| formula | symmetry | system | functional | remark | result |
|---|---|---|---|---|---|
| SnV | Cmmm, no. 65 | - | r2SCAN meta-GGA | - | N(E) within ~0.4 eV of E_F 0.700 states/eV per atom |
| VRe3Te8 | R-3m | - | r2SCAN+rVV10 | - | N(E) within ~0.4 eV of E_F 0.702 states/eV per atom |
| Nb2Se3 | - | Sb substitutional on Nb (site 1 of 2) in a sheet, 1 in 14 | HSE06 hybrid DFT | doubtful: the average over energy may be far from the value at the Fermi level itself, and can even change the other way | N(E) within ~0.4 eV of E_F 0.194 states/eV per atom |
| Nb3Mo13 | Amm2 | -0.8% biaxial strain in the (001) plane | DFT (PBEsol) | - | N(E) within ~0.4 eV of E_F 0.557 states/eV per atom; E_strained − E_unstrained 2.524 meV per atom; mean in-plane stress (negative in compression) -3.140 GPa |
| ordered Ta0.5Nb0.5PtPd4 | C2/m, no. 12 | +4.5% uniaxial strain along [100], other dimensions held | HSE06 hybrid DFT | - | N(E) within ~0.4 eV of E_F 0.416 states/eV per atom; E_strained − E_unstrained 26.01 meV per atom; axial stress under uniaxial loading (tensile positive) 11.37 GPa |
| CoNiTiZn | F-43m, no. 216 | Pt substitutional on Co, 1 in 8 | MVS | - | N(E) within ~0.4 eV of E_F 0.747 states/eV per atom |
| NiPW | P31m, no. 157 | C substitutional on P (3-fold site), 1 in 9 | r2SCAN meta-GGA | - | N(E) within ~0.4 eV of E_F 0.520 states/eV per atom |
| As3SiTi2 | P-4m2, no. 115 | neutral O in an interstitial position, 24-atom cell | r2SCAN meta-GGA | - | N(E) within ~0.4 eV of E_F 0.321 states/eV per atom |
| AlN2Zr4 | Cmcm, no. 63 | P substitutional on N, 12.5% P | HISS | - | N(E) within ~0.4 eV of E_F 0.316 states/eV per atom |
| NiPt14V | P4/mmm, no. 123 | neutral vacancy on the Pt sublattice (site 2 of 5), 32-atom cell | r2SCAN meta-GGA | - | N(E) within ~0.4 eV of E_F 1.181 states/eV per atom; electron spin polarization in an energy window around E_F 0.72 %; largest on-site spin moment 1.383 μ_B |
| NbTiZn4 | F-43m, no. 216 | neutral vacancy on the Zn sublattice, 24-atom cell | r2SCAN meta-GGA | - | N(E) within ~0.4 eV of E_F 0.957 states/eV per atom |
| Sr2Pd4PAs3 | P-4m2 | Si substituting for As (5-fold site), 1 in 12 | r2SCAN+SOC | - | N(E) within ~0.4 eV of E_F 0.455 states/eV per atom |
| O2Pb | Pnma, no. 62 | - | BEEF-vdW | doubtful: the average over energy may be far from the value at the Fermi level itself, and can even change the other way | N(E) within ~0.4 eV of E_F 0.585 states/eV per atom |
| CuMg3Sc4 | P4/mmm, no. 123 | - | DFT-LDA | - | N(E) within ~0.4 eV of E_F 1.137 states/eV per atom |
| Co3Si | Fm-3m, no. 225 | neutral Si antisite on the Co site (next to 4 Co and 4 Si), 32-atom cell | DFT (PBEsol) | - | N(E) within ~0.4 eV of E_F 1.157 states/eV per atom; electron spin polarization in an energy window around E_F -56.23 %; net μ_spin per cell 24.27 μ_B; largest on-site spin moment 1.494 μ_B |
| B4C2Co3RhY2 | C222, no. 21 | - | r2SCAN meta-GGA | doubtful: the average over energy may be far from the value at the Fermi level itself, and can even change the other way | N(E) within ~0.4 eV of E_F 0.686 states/eV per atom |